Calculated properties

orthorhombic BeZn₂SSe₂ [Imm2, orthorhombic] by PBEsol (remark: without LO-TO splitting) => highest-frequency Γ mode without LO–TO splitting 525 cm⁻¹
RhTiS3 [P21/m] by r2SCAN+rVV10 => ρ_calc 4.75 g/cm³, energy above the convex hull of competing phases 51 meV per atom, atomization energy per atom 5.11 eV atom⁻¹, electronic density of states at the Fermi level N(E_F) 0.42 per eV per atom
monoclinic C₈H₈Cl₂CuN₄O₈ [C2/c, monoclinic] by r2SCAN+rVV10 => electron effective mass m_e* along the b direction 16 m0
MgCdZn8Te10 [P1], neutral Zn-on-Te antisite (site 8 of 10), 40-atom cell by LDA+U => computed max. energy gap near E_F 0.250 eV, computed energy separation between the highest filled and lowest empty states 0.000 eV
trigonal SiO₂ (101̄0) on a cubic AlP (110) substrate by r2SCAN+rVV10 with HSE06 band edges => barrier height for holes going from the film to the substrate -2.73 eV, barrier height for electrons going from the substrate to the film 2.87 eV
ScW2Mo [F-43m] by r2SCAN => ρ_calc 12.76 g/cm³, energy above the convex hull of competing phases 211 meV per atom, atomization energy per atom 6.19 eV atom⁻¹, electronic density of states at the Fermi level N(E_F) 1.01 per eV per atom
CaSe3 [Pc], on the lattice of BaSe3 by HSE06 (remark: doubtful: it relaxed to a cell whose proportions differ from the given one's by over 8%) => computed lowest direct bandgap 1.641 eV
Ti3Ru3IrPt2Sn3 [Imm2] by HSEsol (remark: doubtful: the average over energy may be far from the value at the Fermi level itself, and can even change the other way) => N(E) within ~0.4 eV of E_F 0.218 states/eV per atom
orthorhombic thallium iron tin fluoride Tl₂FeSnF₆ [Pmmn, orthorhombic], 119Sn Mössbauer spectrum by r2SCAN => Sn Mössbauer isomer shift with respect to CaSnO₃ or SnO₂ 3.37 mm/s, Mössbauer quadrupole splitting of tin 1.53 mm/s, EFG V_zz (Sn) -18.2 ×10²¹ V/m², tin electric field gradient (EFG) asymmetry parameter 0.29
hexagonal lanthanum manganese aluminum sulfide La₃MnAlS₇ [P6₃, hexagonal] by r2SCAN => enthalpy of formation -2.07 eV atom⁻¹
chalcopyrite AgGaS₂ by r2SCAN (remark: signs depend on the cell's orientation) => ionic contribution to the electro-optic coefficient r41 -1.36 pm/V, ionic contribution to the electro-optic coefficient r63 -1.37 pm/V
Ag2CuPtO4 [P2/m] by r2SCAN => enthalpy of formation -0.50 eV atom⁻¹